DFT results

According to r²SCAN, MnHf4 (I4/m) has a colour CIELAB (L*) of 77, a colour CIELAB (a*) of 0.00, a colour CIELAB (b*) of -1 and a colour CIELAB (C*) of 1. At the r²SCAN level, Pd6Sc2B (P4/mmm) shows a colour CIELAB (L*) of 82, a colour CIELAB (a*) of -4, a colour CIELAB (b*) of 4 and a colour CIELAB (C*) of 5.